First-principles data

Calculations on Ca1 Rb2 S4 Th1 (P2/m) with hybrid DFT (HSE06) yield a calculated band gap of 3.18 eV. With DFT (r2SCAN), we obtain for Cr2 Se3 (P-31c) (absolute temperature 300 K) (remark: metallic, and in good metals electrons carry most of the heat; the lattice part leaves out scattering by electrons, so may be too high) a lattice thermal conductivity of 6.7 W/(m K), an isotopically pure lattice thermal conductivity of 6.8 W/(m K), a lattice thermal conductivity in 100 nm grains of 4.1 W/(m K), a lattice thermal diffusivity of 3.5 mm²/s, an isochoric heat capacity of 1.89 MJ/(m³ K) and a heat capacity weighted anharmonic linewidth percent of frequency of 0.88. With r2SCAN+rVV10, we obtain for As4 Br1 K1 O6 (P6/mmm) a mean phonon frequency (K) of 90 cm-1, a mean phonon frequency (As) of 227 cm-1, a mean phonon frequency (O) of 449 cm-1 and a mean phonon frequency (Br) of 67 cm-1. With DFT (r2SCAN), we obtain for Ca1 Ge3 Pt1 (I4mm) a colour CIELAB (L*) of 75, a colour CIELAB (a*) of 5, a colour CIELAB (b*) of -4 and a colour CIELAB (C*) of 6. Calculations on As2 Ba1 Cu2 O8 (P-1) with DFT (r2SCAN) yield a formation energy of -1.55 eV/atom. In experiments on unstrained CdS (P63mc), the thermal conductivity is 20 W/(m K) (300 K, approximate) and the thermal conductivity is 20 W/(m K) (along c, 300 K). In experiments on unstrained CdS (greenockite, P63mc), the thermal conductivity is 14 W/(m K) (in the basal plane). Calculations on wurtzite CdS (P63mc) (-1% axial strain in the [11-20] direction) with DFT (r2SCAN) yield a lowest optical phonon at the zone centre (negative if imaginary) of 41.20 cm⁻¹, a mean lattice thermal conductivity at 300 K of 14.06 W/(m K), a lattice thermal conductivity across the c axis at 300 K of 13.87 W/(m K), a lattice thermal conductivity along the c axis at 300 K of 14.45 W/(m K) and a mean lattice thermal conductivity at 300 K with a single isotope of each element of 14.80 W/(m K). With a learned potential, we obtain for amorphous Si56Al32Sr12 oxide a density of 2.665 g/cm³, a number density of 69.973 atoms/nm³ and a mean coordination of the cations of 4.409. With r2SCAN with HSE06's shift, we obtain for amorphous Si83La12Ti5 oxide (remark: a learned potential made the glass) a refractive index at 633 nm of 1.594. Calculations on the (100) L10 TiAl surface with DFT (r2SCAN) yield a surface energy of 2.08 J/m2. With r2SCAN+U, we obtain for Ge2 Mn1 O6 (C2/c) a distance to the next valence band of its spin of 0.00 eV. With HSE06+SOC, we obtain for n-type conduction in Al(OH)2Cl·2H2O (C2/c) a Seebeck coefficient at 300 K (doping 1e+18 per cm³) of -400 μV/K, a Seebeck coefficient at 300 K (doping 1e+19 per cm³) of -210 μV/K and a Seebeck coefficient at 300 K (doping 1e+20 per cm³) of -67 μV/K. Calculations on Ag4 Ga3 (R-3) with DFT (r2SCAN) yield an interband ε2 (0.5 eV) of 141, an interband ε2 (0.75 eV) of 88, an interband ε2 (1 eV) of 69, an interband ε2 (1.25 eV) of 53, an interband ε2 (1.5 eV) of 38 and an interband ε2 (2 eV) of 20. With hybrid DFT (HSE06), we obtain for the Y(Zr) defect in melt-quenched amorphous O66.67Zr16.67Si16.67 (mean of the individual site values) (remark: this method missed its lab check; a learned potential made the glass) a vertical level above valence band (charge 0 to -1) of 2.82 eV and a vertical level below conduction band (charge 0 to -1) of 2.74 eV. With DFT (r2SCAN), we obtain for Sc2ZrOs3Si3 (Amm2) a plasma frequency of 3.02 eV, a rms Fermi velocity of 4.68 ×10⁵ m/s, a resistivity times mean free path of 26.6 ×10⁻¹⁶ Ω m², a lowest plasma frequency of 1.61 eV, a highest plasma frequency of 4.62 eV and a resistivity times mean free path along best axis of 11.5 ×10⁻¹⁶ Ω m². Calculations on Ag1 O1 Te1 Y1 (P4/nmm) (absolute temperature 300 K) with DFT (r2SCAN) yield a lattice thermal conductivity within one 100 nm grain (a) of 2.1 W/(m K), a lattice thermal conductivity within one 100 nm grain (b) of 2.1 W/(m K) and a lattice thermal conductivity within one 100 nm grain (c) of 0.49 W/(m K). With hybrid DFT (HSE06), we obtain for C_Si at the NiSi(212)/Si(001) interface (1.69 × 10¹⁴ atoms per square centimeter) (remark: another sort of site lies lower; the contact is strongly strained; an idealized interface; the same calculation in r2SCAN failed its lab check) a segregation energy (from the interior of Si) of -0.34 eV, a segregation energy (from the interior of NiSi) of -2.65 eV and a partition energy (inside NiSi less inside Si) of 2.31 eV.